First-principles data

| Formula | Symmetry | System | Theory | Remark | Result |
|---|---|---|---|---|---|
| In4NP2Sb | P3m1 | - | HSE | - | lowest zone-centre optic mode frequency (negative when imaginary) 32.22 cm⁻¹ |
| Na2TlInCl4 | P2/m | - | r2SCAN+rVV10 | doubtful: it includes the strain energy of another functional's geometry | E_f -1.57 eV per atom |
| calcium dihydrogen pyrophosphate | C2/c | V_O center, 8f (0.09, 0.24, 0.6) | r2SCAN with HSE06 band edges | further charges may be stable | (2+/0) CTL above the VBM 2.95 eV; (2+/0) CTL below the CBM 4.75 eV |
| LiRhAl2 | Fm-3m | - | r²SCAN | - | G 66 GPa; tensile modulus 169 GPa |